Simulation summary

FeSiB in Cmcm by r2SCAN meta-GGA → magnetic moment 2.48 μB per formula unit
monoclinic Cu3TiTa3O11 in Cc, #9 by r2SCAN meta-GGA → net moment per formula unit 0.00 μB
B2 LuIr in Pm-3m, #221 by LAK (remark: in its own antiferromagnetic order) → total magnetization per formula unit 0.00 μB
Gd2CoNi2Si6 in P2/m by PBE+U → magnetic moment 0.00 μB per formula unit
PbCuMn2O6 in Cmmm by r²SCAN+U → magnetic moment 5.0 μB per formula unit
L21 Co2MnGa by r2SCAN meta-GGA → total spin moment 4.4 μB/formula unit
cuspidine-type La4Ga2O9 by HSE06 hybrid DFT → net magnetic moment 0.00 μB per formula unit
trigonal Bi2Mg3Cl12 in P312, #149 by r²SCAN+rVV10 → magnetic moment 0.00 μB/formula unit
tetragonal SnGe2Se6 in I-42d, #122 by r2SCAN meta-GGA → total magnetic moment per formula unit 0.00 μB
orthorhombic FeCo2PtNi4 in Pmmm, #47 by r2SCAN meta-GGA (remark: another spin order may be lower) → net moment 10.12 μB/formula unit
KAlO2 in Ima2 by HSE06 hybrid DFT → magnetic moment per formula unit 0.00 μB
tetragonal Pr5Sn3 in I4/mcm, #140 by r2SCAN meta-GGA (remark: 4f moments left out; the magnetic order is undecided) → total magnetization per formula unit 3.32 μB